Simulation summary

DFT-r2SCAN predicts that Fe6WO12 (R-3) has a magnetic moment per formula unit of 0.00 μB.